DFT results

Co2NiGe (P4/mmm) by HSEsol (remark: doubtful) => cell volume V (Z = 1) 46.97 Å³
Ti2WNi (P4/mmm) by r²SCAN => unit cell volume (Z = 1) 58.76 Å³
cesium hexabromotungstate(V) (R-3m) by mBEEF => conventional cell volume (hexagonal axes, Z = 3) 886.1 Å³
Ag12Zn3In (P4/mmm) by r²SCAN => cell volume (16 atoms) 271.2 Å³
AgPb4O4Cl (P4/n) by rev-vdW-DF2 => unit cell volume 429.1 Å³, number of atoms in the cell 20
Rb4NaPu3O12 (Im-3m) by r²SCAN => unit cell volume 643.6 Å³, number of atoms in the cell 40
Ca5Mg4Si4 (I4/m) by r²SCAN => cell volume 628.2 Å³, number of atoms in the cell 26
Re4S5Se2Te (P3m1) by rev-vdW-DF2 => cell volume V 228.7 Å³, number of atoms in the cell 12
Fe2PtPdNi4 (P4/mmm) by EAM (force field) => conventional cell volume 95.20 Å³, number of formula units Z 1
CsRbKAs7 (P1) by r²SCAN => unit cell volume 375.0 Å³, number of formula units Z 1, volume per atom 37.50 Å³
TaRuGe (Pnma) by r²SCAN => unit cell volume 183.7 Å³, number of atoms in the cell 12, volume per atom 15.31 Å³
ScZnGaGe (Pmmm) by mBEEF => volume of the unit cell (4 atoms) 66.69 Å³, volume per atom 16.67 Å³
SrCaGeO4 (Cmcm) by rigid-ion Morse (force field) => unit cell volume 348.5 Å³, number of formula units Z 4, volume per atom 12.45 Å³
bcc elemental lithium by PET-OMAD-S (machine-learned potential) => cell volume (2 atoms) 40.47 Å³, volume per atom 20.24 Å³
ordered Hg0.5Zn0.5Te (P-4m2) by Stillinger-Weber (force field) => conventional cell volume 123.7 Å³, number of atoms in the cell 4
indium mononitride by r²SCAN+D3(BJ) => cell volume (Z = 2) 61.69 Å³, volume per atom 15.42 Å³
NaAlP2S6 (P-31c) by r²SCAN => volume of the unit cell 438.2 Å³, number of formula units Z 2, volume per atom 21.91 Å³
Zn4Se3S (R3m) by r²SCAN => unit-cell volume (hexagonal axes) 526.3 Å³, number of formula units Z 3, volume per atom 21.93 Å³
K3Cu3Sb2 (R-3m) by DFT-LDA => unit cell volume (hexagonal axes) 608.2 Å³, number of atoms in the cell 24
SnZnO2 (R3m) by MACE-MPA-0 (machine-learned potential) => unit cell volume (hexagonal axes, Z = 6) 375.9 Å³
CsGeO6I (P312) by PBEsol+D3(BJ) => cell volume V (9 atoms) 147.4 Å³
GaAlO3 (R-3) by GGA-PBE => unit cell volume (hexagonal axes, Z = 6) 282.8 Å³
Hf8Co4Cu3Rh (I4/mmm) by GGA-PBEsol => unit cell volume (32 atoms) 503.0 Å³
Sc2H2S (P63/mmc) by r²SCAN => volume of the conventional unit cell 125.5 Å³, number of formula units Z 2, volume per atom 12.55 Å³